Computed values

Crystal & Symmetry & Method & Cell volume V (Z = 1) [Å³] \\
\hline
monoclinic WTaS$_4$ & P2/m, monoclinic & rev-vdW-DF2 & 110.0 \\